Ca3Am2Sb3O14 (space group C2/m) was studied in DFT (r2SCAN), where its on-site magnetic moment m_Am equals 5.03 μ_B.